First-principles data

When orthorhombic Ra2ThO4 (radium thorium oxide) (space group Pbam) is calculated with DFT (r2SCAN), the average Bader volume of Ra is 28.1 Å³, the average Bader volume of Th is 19.2 Å³ and the average Bader volume of O is 17.0 Å³.

We ran DFT (r2SCAN) on rhombohedral CaLuHf2N4 (calcium lutetium hafnium nitride) (space group R-3m) and found that its smallest eigenvalue of the plasma frequency tensor is 3.65 eV, its ratio of the two largest principal plasma energies (smaller/larger) is 1, its solar absorptance of a flat surface is 49 %, its visible light transmittance of a film 10 nm thick is 95 %, its localized surface plasmon resonance quality factor −ε1/ε2 at 633 nm is 0.00 and its optical reflectivity at a wavelength of 633 nm is 11 %.

When orthorhombic ZnMoTeO6 (space group P2_12_12) is calculated with r²SCAN and r²SCAN+rVV10 (remark: signs depend on the cell's orientation), the ionic contribution to the Pockels coefficient r52 is -3.11 pm/V, the ionic contribution to the Pockels coefficient r41 is -2.03 pm/V and the ionic contribution to the Pockels coefficient r63 is -1.10 pm/V.

We ran DFT-PBEsol on AgAlO2 (space group P63/mmc) and found that its absorption edge at α = 10 μm⁻¹ is 2.868 eV, its optical reflectivity at a wavelength of 589 nm is 21.60 %, its index of refraction at 589 nm is 2.737, its extinction coefficient at 589 nm is 0.000, its index of refraction at 193 nm is 0.928 and its extinction coefficient at 193 nm is 0.856.